* Li1 Ru2 Sc3 (space group P4/mmm): r²SCAN imaginary part of the interband dielectric function at 0.5 eV 52, imaginary part of the interband dielectric function at 0.75 eV 16, imaginary part of the interband dielectric function at 1 eV 12, imaginary part of the interband dielectric function at 1.25 eV 17, imaginary part of the interband dielectric function at 1.5 eV 17, imaginary part of the interband dielectric function at 2 eV 15
* Al2 Ca1 Pt1 (space group Cmcm), constrained to the BaPtAl2 lattice: HSEsol N(E) within ~0.2 eV of EF 0.399 states/eV per atom
* In2Te5(I): r2SCAN with spin–orbit coupling (remark: The undoped crystal's own electrons and holes change the coefficient by 10 μV/K or more up to 10¹⁸ per cm³ at 900 K, and the second set's often at heavier doping and lower temperature too. Those values hang on the gap, and on giving electrons and holes the same relaxation time. r2SCAN usually makes a gap too narrow. HSE06 gives these bands a gap of 1.22 eV) electrical conductivity per relaxation time σ/τ of the undoped material at 600 K 0.00075 ×10¹⁸ per Ω m s, electrical conductivity per relaxation time σ/τ of the undoped material at 900 K 0.029 ×10¹⁸ per Ω m s
* Li1 Mo2 O4 (space group Imm2): HSE06 largest atomic magnetic moment 0.69 μB, saturation magnetic polarisation Js 0.16 T, ferromagnetic stabilization energy relative to the lowest competing magnetic order 2 meV per magnetic atom
* double perovskite Sr2LuRuO6: r²SCAN saturation magnetic polarisation Js 0.00 T, ferromagnetic stabilization energy relative to the lowest competing magnetic order -39 meV per magnetic atom
* Hg2CdO2(SeO4) (space group P-1): r²SCAN (remark: without LO-TO splitting) highest optical phonon frequency at Γ 883 cm⁻¹
* KLi6RuO6 (space group R-3m): r²SCAN computed Eg^dir 1.95 eV
* cubic SrCrO3, j: 0.77, double counting: following, bands: pbesol, kelvin: 600: PBEsol+DMFT at 600 K with J = 0.77 eV magnetic-ion character at the poorer band edge in DMFT, set to 0 if gapless or if a wide band determines the gap 0.00 %
* Mn3 Si1 (space group Pm-3m), constrained to the Mn3Ge lattice: r²SCAN net spin moment 2.33 μB/atom
* MgAg9Zn2 (space group P4/mmm): r²SCAN (remark: metallic, and in good metals electrons carry most of the heat) Pugh's ratio B/G 3.40, P-wave velocity VP 3.84 km s⁻¹, transverse acoustic velocity 1.76 km s⁻¹, Debye sound velocity vD 1.99 km s⁻¹, θD 231 K, κL,min 0.62 W/(m·K)
* Fe1 Mn1 Sc1 (space group Imma): r²SCAN electronic density of states at the Fermi level N(EF) 1.05 per eV per atom
* Ir1 Ru2 (space group Cm): r²SCAN partial DOS of Ru 4d states at EF per eV and Ru atom 0.79, partial DOS of Ir 5d states at EF per eV and Ir atom 0.64
* In3 Zn1 (space group P4/mmm): r²SCAN mean atomic volume 23.3 Å³ per atom
* Ag2LiSbSe4 (space group I-42m): r²SCAN elastic stiffness constant C33 51.04 GPa, elastic stiffness constant C44 16.30 GPa, Hill-averaged Poisson ratio 0.372, longitudinal sound speed in the polycrystalline material 3.154 km s⁻¹, isotropic aggregate VS 1.423 km s⁻¹, elastic Debye temperature θD 158.8 K
* N1 Sc3 Zn1 (space group Imma): r²SCAN N quadrupolar coupling magnitude 0.083 MHz, max. NQR freq. (N) 0.070 MHz
* Cd4 Mg2 Se1 Te5 (space group P3m1), point defect I_Te (site 1 of 5), 1 out of 15: r²SCAN a-axis lattice constant 4.608 Å, c-axis lattice parameter 22.35 Å, average distance from the impurity site to the 4 nearest atoms 3.075 Å, ΔV/V (per-atom volumes) 1.984 %
* BaAg2SiTeSe3 (space group P1): r2SCAN+rVV10 and r2SCAN (remark: signs depend on the cell's orientation) piezoelectric coefficient d11 6.1 pC/N, piezoelectric coefficient d12 -4.0 pC/N, piezoelectric coefficient d13 2.0 pC/N, piezoelectric coefficient d14 0.3 pC/N, piezoelectric coefficient d15 -1.6 pC/N, piezoelectric coefficient d16 -1.2 pC/N
* La2 Pd3 Rh1 Sb4 (space group P-4m2): r²SCAN La-site Vzz -1.23 ×10²¹ V/m², EFG asymmetry parameter η at the La site 0.50, La quadrupolar coupling magnitude 6.12 MHz, max. NQR freq. (La) 1.28 MHz, Rh-site Vzz -2.08 ×10²¹ V/m², EFG asymmetry parameter η at the Rh site 0.00
* Li2(BF4)F (space group I41/amd): r²SCAN Pugh's ratio B/G 1.77, P-wave velocity VP 6.07 km s⁻¹, transverse acoustic velocity 3.45 km s⁻¹, Debye sound velocity vD 3.83 km s⁻¹, θD 531 K, κL,min 1.6 W/(m·K)
* Au2 Ga1 Sn2 (space group Cmc2_1), (010) slab, 13.0 Å thick layer: r²SCAN surface energy σ 0.64 J m-2
* Cu1 Nb5 (space group P4/mmm): r²SCAN σ_abs/V for a small spherical nanoparticle in water at λ = 400–700 nm 13 μm²/μm³, σ_abs/V for a small spherical nanoparticle in water at λ = 700–1350 nm 3.4 μm²/μm³
* NaZnP (space group P4/nmm), Al on Zn's site: r2SCAN with HSE06 band edges ε(+1/0) − Ev 1.75 eV, Ec − ε(+1/0) 0.02 eV
* Li3 Np1 Se6 Sn2 (space group C2/m): r²SCAN Np spin moment magnitude (with SOC) 2.91 μB
* Co1 Fe15 (space group Pm-3m): r²SCAN (remark: without LO-TO splitting) highest optical phonon frequency at Γ 307 cm⁻¹